Compound & Theory & Remark & Clamped-ion relative permittivity & Static dielectric constant ε0 \\
\hline
Si–O–N glass (40.9 at.% Si, 13.6 at.% O and 45.5 at.% N) & r2SCAN+rVV10 & a learned potential made the glass & 3.71 & 7.61 \\
amorphous Hf50Nb37Ta13 oxide & r2SCAN+rVV10 & a learned potential made the glass & 4.25 & 17.8 \\